Calculations on La2Pd2PBiO2 (space group P4mm) with HSE06 yield a conventional cell volume (Z = 1) of 157.1 Å³.